Compound & Space group & System & Method & Result \\
\hline
chlorine & Cmce & - & G0W0+BSE & binding energy of the lowest zero-momentum exciton 2.283 eV; photon energy of the first optically allowed exciton resonance 5.399 eV; real part of the complex refractive index at 589 nm with excitonic effects 1.837 \\
CuCdCl₄·4H₂O & P1̄ & - & r2SCAN+rVV10 and HSE06 & low-frequency dielectric constant 6 \\
Fe₂GeO₅ & P1̄ & - & r2SCAN+U & cell volume per atom 11 Å³ per atom \\
alpha′-Ag3In & Pm-3m & +2.25% shear strain between [001] and [110] & PET-MAD-S 1.6 (machine-learned potential) & lowest Γ-point phonon frequency excluding acoustic modes (imaginary reported as negative) 91.60 cm^-1 \\
In₂Ga₃P₅ (indium gallium phosphide) & Cm & - & HSE06 & cell volume per atom 22 Å³ per atom \\
C10H4ClMnO4S & P-1 & - & r2SCAN+rVV10 shifted to the HSE06 gap & RI at 589 nm (8° from the c axis) 1.81; 589 nm refractive index along an indicatrix axis inclined at 42° to b 1.99; n (λ = 589 nm, E at 27° to a) 2.16 \\
Sc₃O₅ (scandium oxide) & P1 & - & r2SCAN & cell volume per atom 12 Å³ per atom \\
BaPbGeO₄ & P2₁2₁2₁ & at 300 K & r2SCAN & ω at 50% κ_ph accumulation 27 cm^-1; ω at 90% κ_ph accumulation 106 cm^-1 \\